Computed values

Ni2PtFe3 in Cmmm, #65 / PBEsol / conventional cell volume (12 atoms) 140.3 Å³ / volume per atom 11.69 Å³
Ga2RuCa in P4/mmm, #123 / PET-OMAD-S (machine-learned potential) / cell volume (4 atoms) 69.11 Å³
IrRu3 in P3m1, #156 / r2SCAN / unit cell volume 164.3 Å³ / number of atoms in the cell 12
ULi3O4 in I4/mmm, #139 / PBE / unit cell volume (Z = 2) 171.2 Å³ / volume per atom 10.70 Å³
Sn3S2Te in P-3m1, #164 / PBE / volume of the conventional unit cell 164.5 Å³ / number of atoms in the cell 6 / volume per atom 27.41 Å³
Ni2TiPdGe2 in P-6m2, #187 / PBEsol / unit cell volume 81.26 Å³ / number of formula units Z 1 / volume per atom 13.54 Å³
Sn3PtIrRhLa3 in P-6, #174 / r2SCAN / unit-cell volume 210.1 Å³ / number of formula units Z 1
w-BN in P6_3mc, #186 / PET-OMat-S (machine-learned potential) / cell volume (4 atoms) 23.85 Å³